{"compound": "AgCd2InSe4", "space_group": "Fmm2", "method": "r2SCAN", "unit cell volume (32 atoms) [Å³]": 911.8}
{"compound": "Hf2RuPd", "space_group": "Fm-3m", "method": "WC", "unit cell volume (16 atoms) [Å³]": 275.8}
{"compound": "garnet-type Co3Al2Si3O12", "method": "RPBE", "unit cell volume (Z = 8) [Å³]": 1590}
{"compound": "Li3SbTe4", "space_group": "I-42m", "method": "r2SCAN", "unit cell volume (Z = 2) [Å³]": 518.9, "volume per atom [Å³]": 32.43}
{"compound": "LaRh2P2", "space_group": "I4/mmm", "method": "PBEsol", "unit cell volume (20 atoms) [Å³]": 330.4}
{"compound": "SrGeS3", "space_group": "R3m", "method": "PET-MAD-S 1.6 (machine-learned potential)", "unit cell volume (hexagonal axes, 15 atoms) [Å³]": 334.3, "volume per atom [Å³]": 22.29}
{"compound": "Mg2Cd3SSe4", "space_group": "Imm2", "method": "PBEsol", "unit cell volume [Å³]": 532.0, "number of formula units Z": 2}
{"compound": "TiWN2", "space_group": "P3m1", "method": "PET-MAD-S 1.6 (machine-learned potential)", "unit cell volume [Å³]": 118.6, "number of atoms in the cell": 12}
{"compound": "La2Pd3Ga5", "space_group": "Ibam", "method": "r2SCAN", "unit cell volume [Å³]": 781.6, "number of atoms in the cell": 40}
{"compound": "Ba3PbNb2O9", "space_group": "P63/mmc", "method": "PET-OMAD-S (machine-learned potential)", "unit cell volume (30 atoms) [Å³]": 496.1, "volume per atom [Å³]": 16.54}
{"compound": "Na2Nb2O3Te3", "space_group": "R3m", "method": "PBE", "unit cell volume (hexagonal axes) [Å³]": 645.0, "number of formula units Z": 3}
{"compound": "W2O3", "space_group": "R-3c", "method": "r2SCAN", "unit cell volume (hexagonal axes, 30 atoms) [Å³]": 317.1}
{"compound": "Pb3Nb2SnO9", "space_group": "P-3m1", "method": "GAM", "unit cell volume (15 atoms) [Å³]": 212.1}
{"compound": "Rb2NdSmS4", "space_group": "P2/m", "method": "r2SCAN+rVV10", "unit cell volume (Z = 1) [Å³]": 229.0, "volume per atom [Å³]": 28.62}
{"compound": "MnAu", "space_group": "P4/mmm", "method": "r2SCAN", "unit cell volume (2 atoms) [Å³]": 32.96}
{"compound": "tetragonal perovskite BaTiO3", "method": "r2SCAN+D3", "unit cell volume (5 atoms) [Å³]": 64.00, "volume per atom [Å³]": 12.80}
{"compound": "SrGa6", "space_group": "P4/nbm", "method": "PBEsol", "unit cell volume (Z = 2) [Å³]": 283.6}
{"compound": "MgHg2CoTe4", "space_group": "I-42m", "method": "r2SCAN+rVV10", "unit cell volume [Å³]": 513.1, "number of atoms in the cell": 16}
{"compound": "Mn2Au4Ag3", "space_group": "C2/m", "method": "HSE06", "unit cell volume [Å³]": 311.6, "number of formula units Z": 2}
{"compound": "VCuAs", "space_group": "P4/nmm", "method": "r2SCAN", "unit cell volume (6 atoms) [Å³]": 85.07, "volume per atom [Å³]": 14.18}
{"compound": "stishovite (SiO2)", "space_group": "P42/mnm", "method": "PBE", "unit cell volume (Z = 2) [Å³]": 48.06}
{"compound": "Ba2Ag4CuGe3", "space_group": "P-4m2", "method": "PBEsol", "unit cell volume [Å³]": 218.4, "number of atoms in the cell": 10, "volume per atom [Å³]": 21.84}
{"compound": "Sc3RuC4", "space_group": "Immm", "method": "MACE-MPA-0 (machine-learned potential)", "unit cell volume [Å³]": 183.9, "number of formula units Z": 2}
{"compound": "GeSi2O6", "space_group": "C2", "method": "r2SCAN+D3(BJ)-ATM", "unit cell volume (Z = 2) [Å³]": 228.5}